Simulation summary

## CuTeSe [P2_13, No. 198]
r2SCAN results
bulk modulus: 62 GPa

## Co4La3Ge4 [I-43m, No. 217]
r2SCAN results
bulk modulus: 96 GPa

## TaCu3TeSe3 [R3m, No. 160]
r2SCAN results
bulk modulus: 37 GPa

## PbPr2Ge2S8 [Cc]
r2SCAN results
bulk modulus: 42 GPa

## Ti3LaBa2H3O6 [P4/mmm, No. 123]
r2SCAN results
bulk modulus: 128 GPa

## Zr3SiO [Cmcm, No. 63]
MACE-MPA-0 (machine-learned potential) results
bulk modulus: 153 GPa

## Y4Au2Zn [R-3m]
r2SCAN results
bulk modulus: 70 GPa

## InAu2Sr [R-3m, No. 166]
SevenNet-0 (machine-learned potential) results
bulk modulus: 49 GPa

## InGaN2 [P-4m2]
PBEsol results
bulk modulus: 158 GPa

## La6CN2O3 [C2/m, No. 12]
MACE-MPA-0 (machine-learned potential) results
bulk modulus: 111 GPa

## GdPt2In [P63/mmc]
r2SCAN results
bulk modulus: 131 GPa

## YNb2Fe9 [R-3m]
r2SCAN results
bulk modulus: 150 GPa

## Al4GaIr3La2 [P-4m2, No. 115]
r2SCAN results
bulk modulus: 122 GPa

## Mo3Fe2NaO12 [P-1, No. 2]
r2SCAN+U results
bulk modulus: 45 GPa

## CsCl-type CsBr [Pm-3m]
HSE06+D3 results
bulk modulus: 17 GPa
lab value: bulk modulus 15.8 GPa (single crystal, 286 K, from single-crystal elastic constants)

## OsSr2O5 [Pnma, No. 62]
r2SCAN results
bulk modulus: 100 GPa

## calcium pentafluoroaluminate [Immm, No. 71]
r2SCAN results
bulk modulus: 90 GPa

## Ga5Ca3 [Cmcm, No. 63]
r2SCAN results
bulk modulus: 53 GPa

## KTe2F9 [P-1]
r2SCAN+rVV10 results
bulk modulus: 25 GPa

## Sr2PO4I [P2_1/c, No. 14]
r2SCAN results
bulk modulus: 33 GPa

## chalcopyrite copper aluminum diselenide
r2SCAN results
bulk modulus: 72 GPa
lab value: bulk modulus 84 GPa (chalcopyrite)

## TaW3 [Cmmm]
r2SCAN results
bulk modulus: 289 GPa

## AgRbO2 [Cmcm, No. 63]
MACE-MPA-0 (machine-learned potential) results
bulk modulus: 34 GPa

## TiMnSr2O5 [Ima2, No. 46]
r2SCAN+U results
bulk modulus: 120 GPa

## holmium digallide [P6/mmm, No. 191]
r2SCAN results
bulk modulus: 85 GPa

## Na4OBr2 [I4/mmm, No. 139]
r2SCAN results
bulk modulus: 28 GPa

## BaSrCdSb2 [Cmc21]
PBEsol results
bulk modulus: 34 GPa

## CdMg2O3 [P-3m1, No. 164]
r2SCAN+rVV10 results
bulk modulus: 161 GPa

## Au2Se3O10 [Cmc2_1, No. 36]
r2SCAN+rVV10 results
bulk modulus: 43 GPa

## Mo2Ga3Lu3O12 [Ia-3d, No. 230]
r2SCAN+U results
bulk modulus: 175 GPa

## V3Ta4 [P6/mmm, No. 191]
PET-OMAD-S (machine-learned potential) results
bulk modulus: 178 GPa

## Pd16Se7 [I-43m, No. 217]
r2SCAN results
bulk modulus: 127 GPa